Calculated properties

Task: estimate the hybrid DFT (HSE06) result for Mg2ZnHgSe4 (magnesium zinc mercury selenide) in No. 8.
Answer: smallest first-neighbour distance of selenium 2.471 Å and longest Se bond length in the first coordination shell 2.671 Å

Q: What does r²SCAN+D3(BJ) give for Al2Se5 (aluminum selenide) in No. 12?
A: The smallest first-neighbour distance of selenium is 2.334 Å and the longest Se bond length in the first coordination shell is 2.669 Å.